DFT results

La2CoSn (No. 160), (11-20) plane strained biaxially by +1.6%; DFT (r2SCAN); (11-20) out-of-plane strain -1.328 %